First-principles data

Compound; Space group; Functional; Result
Ca2EuAsCl3; P4/mmm, No. 123; r2SCAN+rVV10; "mean Bader basin volume (Ca) 14.2 Å³; mean Bader basin volume (Eu) 20.0 Å³; mean Bader basin volume (As) 40.6 Å³; mean Bader basin volume (Cl) 34.4 Å³"
ordered Hf3In0.5Al0.5; P4/mmm, No. 123; r2SCAN; "mean Bader basin volume (Hf) 19.8 Å³; mean Bader basin volume (In) 26.1 Å³; mean Bader basin volume (Al) 21.5 Å³"
indium chromium bromide InCrBr6; C2, No. 5; r2SCAN+U+rVV10; "mean Bader basin volume (In) 15.0 Å³; mean Bader basin volume (Cr) 10.2 Å³; mean Bader basin volume (Br) 34.3 Å³"
C15H12BrN3O; P-1, No. 2; r2SCAN+rVV10; "mean Bader basin volume (C) 9.9 Å³; mean Bader basin volume (H) 6.1 Å³; mean Bader basin volume (O) 17.3 Å³; mean Bader basin volume (N) 12.7 Å³; mean Bader basin volume (Br) 33.7 Å³"
calcium silver fluoride Ca2Ag3F7; Cmc21, No. 36; r2SCAN; "mean Bader basin volume (Ag) 19.3 Å³; mean Bader basin volume (Ca) 11.6 Å³; mean Bader basin volume (F) 14.5 Å³"
Pd-Ag compound Pd3Ag; I4/mmm, No. 139; r2SCAN; "mean Bader basin volume (Pd) 15.7 Å³; mean Bader basin volume (Ag) 14.9 Å³"
SrB2Se6; Cmc21, No. 36; r2SCAN+rVV10; "mean Bader basin volume (Sr) 20.8 Å³; mean Bader basin volume (B) 6.3 Å³; mean Bader basin volume (Se) 31.2 Å³"
BaSr2TeO6; R-3, No. 148; r2SCAN; "mean Bader basin volume (Ba) 23.6 Å³; mean Bader basin volume (Sr) 18.0 Å³; mean Bader basin volume (Te) 8.5 Å³; mean Bader basin volume (O) 15.6 Å³"
magnesium rhodium palladium boride Mg2Rh5PdB2; P4/mbm, No. 127; r2SCAN; "mean Bader basin volume (Mg) 5.5 Å³; mean Bader basin volume (Rh) 18.1 Å³; mean Bader basin volume (Pd) 15.7 Å³; mean Bader basin volume (B) 7.0 Å³"
Mg-Au-Zn compound Mg4AuZn; I422, No. 97; r2SCAN; "mean Bader basin volume (Mg) 10.3 Å³; mean Bader basin volume (Au) 42.4 Å³; mean Bader basin volume (Zn) 33.8 Å³"
Ag6Zn5In; Cmmm; r2SCAN; "mean Bader basin volume (Ag) 18.1 Å³; mean Bader basin volume (Zn) 13.6 Å³; mean Bader basin volume (In) 18.2 Å³"
sodium magnesium platinum oxide Na2MgPt2O6; C2/m, No. 12; r2SCAN; "mean Bader basin volume (Na) 8.2 Å³; mean Bader basin volume (Mg) 4.6 Å³; mean Bader basin volume (Pt) 13.0 Å³; mean Bader basin volume (O) 13.9 Å³"
NaAu(NO3)4; P21/c; r2SCAN; "mean Bader basin volume (Na) 9.5 Å³; mean Bader basin volume (Au) 18.3 Å³; mean Bader basin volume (N) 5.8 Å³; mean Bader basin volume (O) 15.3 Å³"
calcium silver vanadium oxide CaAg2V4O12; P4/nbm, No. 125; r2SCAN; "mean Bader basin volume (Ag) 18.2 Å³; mean Bader basin volume (Ca) 11.7 Å³; mean Bader basin volume (V) 7.5 Å³; mean Bader basin volume (O) 15.3 Å³"
Ru5Rh7; Cmmm; r2SCAN; "mean Bader basin volume (Ru) 13.4 Å³; mean Bader basin volume (Rh) 13.8 Å³"
C7H5BrClNO2; P1, No. 1; r2SCAN+rVV10; "mean Bader basin volume (C) 8.7 Å³; mean Bader basin volume (H) 6.1 Å³; mean Bader basin volume (O) 16.2 Å³; mean Bader basin volume (N) 15.8 Å³; mean Bader basin volume (Br) 34.1 Å³; mean Bader basin volume (Cl) 28.1 Å³"
Mo-Fe-Ru-Zn compound MoFeRuZn; F-43m, No. 216; r2SCAN; "mean Bader basin volume (Mo) 14.5 Å³; mean Bader basin volume (Fe) 11.8 Å³; mean Bader basin volume (Ru) 16.8 Å³; mean Bader basin volume (Zn) 11.5 Å³"
lanthanum yttrium iridium oxide LaYIrO6; P-31c, No. 163; r2SCAN; "mean Bader basin volume (La) 19.5 Å³; mean Bader basin volume (Y) 12.6 Å³; mean Bader basin volume (Ir) 10.6 Å³; mean Bader basin volume (O) 15.0 Å³"
La-Pd compound LaPd5; P6/mmm, No. 191; r2SCAN; "mean Bader basin volume (La) 21.0 Å³; mean Bader basin volume (Pd) 17.9 Å³"
Zr-Mo-Ni compound Zr9Mo4Ni; P63/mmc, No. 194; r2SCAN; "mean Bader basin volume (Zr) 18.7 Å³; mean Bader basin volume (Mo) 22.9 Å³; mean Bader basin volume (Ni) 22.6 Å³"
potassium strontium osmium oxide K2SrOsO6; I4/m, No. 87; r2SCAN; "mean Bader basin volume (K) 19.0 Å³; mean Bader basin volume (Sr) 16.4 Å³; mean Bader basin volume (Os) 8.7 Å³; mean Bader basin volume (O) 15.4 Å³"
Pr-Au-In compound PrAu2In; Fm-3m, No. 225; r2SCAN; "mean Bader basin volume (Pr) 19.0 Å³; mean Bader basin volume (Au) 25.4 Å³; mean Bader basin volume (In) 20.7 Å³"
Ca3InH2; Cmcm; r2SCAN; "mean Bader basin volume (Ca) 16.3 Å³; mean Bader basin volume (In) 63.9 Å³; mean Bader basin volume (H) 11.9 Å³"
Y-Pt-Cu compound Y3PtCu3; Imm2, No. 44; r2SCAN; "mean Bader basin volume (Y) 16.9 Å³; mean Bader basin volume (Pt) 26.7 Å³; mean Bader basin volume (Cu) 22.7 Å³"
Pd4Cu4Au; I4/mmm; r2SCAN; "mean Bader basin volume (Pd) 15.2 Å³; mean Bader basin volume (Cu) 11.5 Å³; mean Bader basin volume (Au) 17.2 Å³"
Ti-Ru-Cu compound Ti4RuCu; P4/mmm, No. 123; r2SCAN; "mean Bader basin volume (Ti) 13.1 Å³; mean Bader basin volume (Ru) 20.9 Å³; mean Bader basin volume (Cu) 18.4 Å³"
RbGd2CuS4; Cmcm; r2SCAN; "mean Bader basin volume (Rb) 25.6 Å³; mean Bader basin volume (Gd) 16.8 Å³; mean Bader basin volume (Cu) 13.6 Å³; mean Bader basin volume (S) 29.7 Å³"
CaBi4Cu3O12; Im-3; r2SCAN+U; "mean Bader basin volume (Ca) 13.2 Å³; mean Bader basin volume (Bi) 14.7 Å³; mean Bader basin volume (Cu) 11.3 Å³; mean Bader basin volume (O) 13.2 Å³"
YCu2Br6; C2/c; r2SCAN+U+rVV10; "mean Bader basin volume (Y) 14.8 Å³; mean Bader basin volume (Cu) 14.5 Å³; mean Bader basin volume (Br) 36.3 Å³"
LiIrIn2; Fm-3m; r2SCAN; "mean Bader basin volume (Li) 3.4 Å³; mean Bader basin volume (Ir) 25.8 Å³; mean Bader basin volume (In) 19.4 Å³"
Ba-Au-In-Ga compound BaAuIn2Ga; I4mm, No. 107; r2SCAN; "mean Bader basin volume (Ba) 27.2 Å³; mean Bader basin volume (Au) 29.3 Å³; mean Bader basin volume (In) 24.9 Å³; mean Bader basin volume (Ga) 22.9 Å³"
manganese ruthenium telluride Mn2RuTe6; P-31m, No. 162; r2SCAN+rVV10; "mean Bader basin volume (Mn) 12.5 Å³; mean Bader basin volume (Ru) 17.4 Å³; mean Bader basin volume (Te) 31.2 Å³"